[r²SCAN with HSE06 band edges] trigonal ZnS [P3m1, trigonal], point defect Cu_Zn, 1b position, fractional coordinates 1/3, 2/3, 0.75 (remark: further charges may be stable): no. of unpaired e⁻ (charge 0) = 1, no. of unpaired e⁻ (charge -1) = 0.00
[r²SCAN with HSE06 band edges] chalcopyrite ZnGeP₂ [I-42d, tetragonal], point defect V_Zn (remark: further charges may be stable): no. of unpaired e⁻ (charge +1) = 1, no. of unpaired e⁻ (charge -2) = 0.00
[r²SCAN with HSE06 band edges] cubic Ba₂InNbO₆ [Fm-3m, cubic], point defect Nb_In (remark: further charges may be stable): no. of unpaired e⁻ (charge +2) = 0.00, no. of unpaired e⁻ (charge +1) = 1, no. of unpaired e⁻ (charge 0) = 2, no. of unpaired e⁻ (charge -1) = 3
[r²SCAN with HSE06 band edges] orthorhombic Sc₂Mo₃O₁₂ [Pbcn, orthorhombic], point defect Hᵢ: no. of unpaired e⁻ (charge +1) = 0.00, no. of unpaired e⁻ (charge 0) = 1, no. of unpaired e⁻ (charge -1) = 0.00
[r²SCAN with HSE06 band edges] α-Al₂O₃, point defect Feᵢ (remark: further charges may be stable): no. of unpaired e⁻ (charge +4) = 2, no. of unpaired e⁻ (charge +3) = 1, no. of unpaired e⁻ (charge +2) = 0.00, no. of unpaired e⁻ (charge +1) = 3, no. of unpaired e⁻ (charge 0) = 2, no. of unpaired e⁻ (charge -2) = 2
[r²SCAN with HSE06 band edges] monoclinic Pr₂(HPO₃)₃·H₂O [P2₁/c, monoclinic], point defect N_O, on the 4e position, fractional coordinates 0.34, 0.12, 0.8: no. of unpaired e⁻ (charge +1) = 0.00, no. of unpaired e⁻ (charge 0) = 1, no. of unpaired e⁻ (charge -1) = 0.00
[r²SCAN with HSE06 band edges] NdOCl [P4/nmm], interstitial O: no. of unpaired e⁻ (charge +2) = 0.00, no. of unpaired e⁻ (charge 0) = 0.00, no. of unpaired e⁻ (charge -1) = 1, no. of unpaired e⁻ (charge -2) = 0.00
[r²SCAN with HSE06 band edges] chalcopyrite CuAlS₂, point defect Si_Al: no. of unpaired e⁻ (charge +1) = 0.00, no. of unpaired e⁻ (charge 0) = 1, no. of unpaired e⁻ (charge -1) = 0.00